DFT results

formula, space group, system, method, band gap by G0W0 from r2SCAN with spin-orbit coupling [eV], splitting of the conduction edge between the spins by G0W0 from r2SCAN with spin-orbit coupling [eV], margin from the conduction edge up to the lowest empty d level by G0W0 from r2SCAN with spin-orbit coupling [eV]
Cr3VO6, "R3, #146", start: r²SCAN, spin-polarised G₀W₀@r2SCAN (with PBE+U's spin-orbit coupling added), 1.49, 0.92, 0.00